DFT results

Calculations on Pd3PtSi2 [Pmc21, #26] with r2SCAN yield an energy above the ground-state hull of 51 meV per atom, an energy of cohesion of 5.22 eV/atom, an electronic density of states at the Fermi level N(EF) of 0.18 per eV per atom, an unenhanced Sommerfeld coefficient γ of 2.52 mJ/(mol K²), a density of 11.07 g/cm3 and a spin-orbit-corrected formation energy per atom of -0.648 eV/atom.
With r2SCAN, we obtain for La2Pt4AuAs3 [P-4m2, #115] an energy above the ground-state hull of 123 meV per atom, an energy of cohesion of 5.17 eV/atom, an electronic density of states at the Fermi level N(EF) of 0.50 per eV per atom, an unenhanced Sommerfeld coefficient γ of 11.7 mJ/(mol K²), a density of 12.19 g/cm3 and a spin-orbit-corrected formation energy per atom of -0.890 eV/atom.
Calculations on CdB2GeO6 [R-3, #148] with PBEsol yield a lowest Γ-point phonon frequency excluding acoustic modes (imaginary reported as negative) of 140.9 1/cm, a mean electronic dielectric constant ε∞ of 3.697, an isotropically averaged linear thermal expansion coefficient (TEC) at 300 K of 6.320 ppm/K, a Grüneisen γ(300 K) of 1.050, a heat capacity at 300 K under constant pressure of 158.0 J/(mol K) and an entropy at 298.15 K of 146.0 J/(mol K).
With PBEsol+DMFT, we obtain for CrPt5 [P4/mmm, #123] ((001) in-plane biaxial strain of -1%) an electronic heat capacity coefficient of 23.202 mJ/(mol K²).
With r2SCAN+rVV10, we obtain for amorphous Si62C38 (ρ = 2.430 g/cm³) (remark: a learned potential made the glass) a S_vib at T = 300 K of 1.61 k_B per atom and a ZPE of 87.3 meV per atom.
With PBEsol+DMFT, we obtain for Ti4CrFe3 [P4/mmm, #123] an electronic heat capacity coefficient of 15.344 mJ/(mol K²).
Calculations on LaSe2S [Cmcm, #63] with r2SCAN+rVV10 yield an energy above the ground-state hull of 38 meV per atom, an energy of cohesion of 4.74 eV/atom, an electronic density of states at the Fermi level N(EF) of 0.17 per eV per atom, an unenhanced Sommerfeld coefficient γ of 1.60 mJ/(mol K²) and a density of 5.65 g/cm3.
Calculations on Zr5Si3P [P63/mcm, #193] with r2SCAN yield an energy above the ground-state hull of 56 meV per atom, an energy of cohesion of 6.12 eV/atom, an electronic density of states at the Fermi level N(EF) of 0.38 per eV per atom, an unenhanced Sommerfeld coefficient γ of 8.10 mJ/(mol K²) and a density of 5.76 g/cm3.
Calculations on amorphous Ni60Co24B16 with r2SCAN (remark: a learned potential made the glass) yield a S_vib at T = 300 K of 3.22 k_B per atom and a ZPE of 45.0 meV per atom.
Calculations on ZnGaAlTe4 [I-4, #82] with r2SCAN+rVV10 yield a constant-volume heat capacity at 50 K of 72.1 J/(mol K), a constant-volume heat capacity at 100 K of 122.5 J/(mol K), a constant-volume heat capacity at 200 K of 156.1 J/(mol K), a constant-volume heat capacity at 298 K of 165.9 J/(mol K), a constant-volume heat capacity at 600 K of 172.2 J/(mol K) and a constant-volume heat capacity at 1000 K of 173.6 J/(mol K).
Calculations on GeV4Te4S4 [F-43m] with r2SCAN yield a vibrational entropy at 50 K of 44 J/(mol K), a vibrational entropy at 100 K of 139 J/(mol K), a vibrational entropy at 200 K of 299 J/(mol K), a vibrational entropy at 298 K of 413 J/(mol K), a vibrational entropy at 600 K of 629 J/(mol K) and a vibrational entropy at 1000 K of 793 J/(mol K).
With PBEsol+DMFT, we obtain for a (001)-oriented PtNi2 surface [I41/amd, #141] (slab thickness = 5.5 Å) (remark: doubtful: the k-mesh, or the interpolation on it, may be too coarse) an electronic heat capacity coefficient of 56.10 mJ/(mol K²).
With r2SCAN+rVV10, we obtain for K3OI [Pm-3m] a constant-volume heat capacity at 50 K of 58.0 J/(mol K), a constant-volume heat capacity at 100 K of 92.5 J/(mol K), a constant-volume heat capacity at 200 K of 114.0 J/(mol K), a constant-volume heat capacity at 298 K of 119.5 J/(mol K), a constant-volume heat capacity at 600 K of 123.5 J/(mol K) and a constant-volume heat capacity at 1000 K of 124.0 J/(mol K).
Calculations on Sc5HfN5 [C2/m, #12] (element: N) with r2SCAN, harmonic yield an upper bound over lower bound of the lowest forbidden phonon frequency range (DFT-r2SCAN, 1 if there is none) of 1.04, a phonon zero-point energy computed with the r2SCAN functional of 66.0 meV per atom, a S_vib(298 K, r2SCAN) of 187 J/(mol K), an average vibrational frequency of N (r2SCAN) of 477 1/cm, a nitrogen mean force constant ⟨F⟩ calculated with r2SCAN of 192 N/m and an RMS displacement of N along one axis at 0 K (r2SCAN) of 0.0515 Å.
With r2SCAN, we obtain for La3MgIn [Cmcm, #63] an energy above the ground-state hull of 28 meV per atom, an energy of cohesion of 3.50 eV/atom, an electronic density of states at the Fermi level N(EF) of 0.72 per eV per atom, an unenhanced Sommerfeld coefficient γ of 8.50 mJ/(mol K²) and a density of 5.63 g/cm3.
With PBEsol+DMFT, we obtain for a (110) film of CrIr4 (about 8 Å thick ({210} on the underlying cubic axes), with Co for the outermost Ir) an electronic heat capacity coefficient of 41.135 mJ/(mol K²).
With PBEsol+DMFT, we obtain for Ni5Al [Cmmm, #65] an electronic heat capacity coefficient of 43.482 mJ/(mol K²).
With r2SCAN, we obtain for BaNiSi [Pnma] an energy above the ground-state hull of 13 meV per atom, an energy of cohesion of 4.31 eV/atom, an electronic density of states at the Fermi level N(EF) of 0.64 per eV per atom, an unenhanced Sommerfeld coefficient γ of 4.56 mJ/(mol K²) and a density of 5.03 g/cm3.
Calculations on NbMoW2Ru4Co8 [I4mm, #107] (at a pressure of 5 GPa) with PBEsol+DMFT yield an electronic heat capacity coefficient of 35.82 mJ/(mol K²).
Calculations on BaAgHg [P-6m2, #187] with r2SCAN, harmonic, at constant volume yield a r²SCAN-calculated harmonic lattice heat capacity Cv at 298 K of 74.1 J/(mol K).
With r2SCAN+rVV10, we obtain for MgCdSe2 [Pc, #7] a constant-volume heat capacity at 50 K of 37.6 J/(mol K), a constant-volume heat capacity at 100 K of 66.8 J/(mol K), a constant-volume heat capacity at 200 K of 88.4 J/(mol K), a constant-volume heat capacity at 298 K of 94.0 J/(mol K), a constant-volume heat capacity at 600 K of 98.4 J/(mol K) and a constant-volume heat capacity at 1000 K of 99.2 J/(mol K).
With PBEsol+DMFT, we obtain for HfNi7 [P-6m2, #187] (sheared by +3.6% between the [1-100] and [0001] axes) an electronic heat capacity coefficient of 61.160 mJ/(mol K²).
With self-consistent phonons (a learned potential corrected by r2SCAN+rVV10, on DFT's structure as the potential relaxed it when warm), we obtain for LiIrSe2 [P-3m1, #164] (temperature: 300) a SCPH phonon free energy at 300 K using a machine-learned potential corrected to r2SCAN of -10.0 meV per atom, a vibrational entropy at 300 K from SCPH with an r2SCAN-corrected machine-learning potential of 120.0 J/(mol K), a lowest temperature of dynamical stability from SCPH with an r2SCAN-corrected MLIP of 0.0 K and an anharmonicity score at 300 K for classical nuclei from SCPH with an r²SCAN-corrected ML potential of 0.18.
Calculations on TiRhCoCd [F-43m] with PBEsol+DMFT yield an electronic heat capacity coefficient of 2.604 mJ/(mol K²).
Calculations on PdAg2F [P-6m2, #187] with r2SCAN yield an energy above the ground-state hull of 23 meV per atom, an energy of cohesion of 3.29 eV/atom, an electronic density of states at the Fermi level N(EF) of 0.29 per eV per atom, an unenhanced Sommerfeld coefficient γ of 2.76 mJ/(mol K²) and a density of 9.65 g/cm3.
Calculations on CaZnCo2F8 [Cmmm, #65] with r2SCAN+U yield a constant-volume heat capacity at 50 K of 50 J/(mol K), a constant-volume heat capacity at 100 K of 130 J/(mol K), a constant-volume heat capacity at 200 K of 222 J/(mol K), a constant-volume heat capacity at 298 K of 258 J/(mol K), a constant-volume heat capacity at 600 K of 288 J/(mol K) and a constant-volume heat capacity at 1000 K of 295 J/(mol K).
With PBEsol+DMFT, we obtain for the (10-11) surface of Co2CuSn4 [R-3m] (10.5 Å film) an electronic heat capacity coefficient of 23.982 mJ/(mol K²).
With PBEsol+DMFT, we obtain for CoNiAgCu [Pmm2] (-1% uniaxial strain along [001]) an electronic heat capacity coefficient of 99.04 mJ/(mol K²).
With r2SCAN, we obtain for AuSbSn [F-43m, #216] a lowest Γ-point phonon frequency excluding acoustic modes (imaginary reported as negative) of 76.15 1/cm, an isotropically averaged linear thermal expansion coefficient (TEC) at 300 K of 18.11 ppm/K, a Grüneisen γ(300 K) of 2.554, a heat capacity at 300 K under constant pressure of 77.67 J/(mol K) and an entropy at 298.15 K of 157.23 J/(mol K).
Measurements on HgTe (F-43m) find a Grüneisen parameter of -1.2 (zincblende, low-temperature limit, from thermal expansion), a heat capacity of 53.8 J/(mol K) (300 K) and a standard entropy of 111.5 J/(mol K) (sphalerite, 298 K). With PBEsol, we obtain for HgTe [F-43m] a Grüneisen γ(300 K) of 0.546, a heat capacity at 300 K under constant pressure of 49.10 J/(mol K) and an entropy at 298.15 K of 106.42 J/(mol K).
Calculations on amorphous Ga13Ge7Sb50S30 with r2SCAN+rVV10 (remark: a learned potential made the glass; the alloy has partly unmixed) yield a S_vib at T = 300 K of 4.73 k_B per atom and a ZPE of 28.8 meV per atom.
Calculations on Ti3AlC4 [Pm-3m, #221] with r2SCAN yield an energy above the ground-state hull of 233 meV per atom, an energy of cohesion of 6.56 eV/atom, an electronic density of states at the Fermi level N(EF) of 0.35 per eV per atom, an unenhanced Sommerfeld coefficient γ of 6.64 mJ/(mol K²) and a density of 4.52 g/cm3.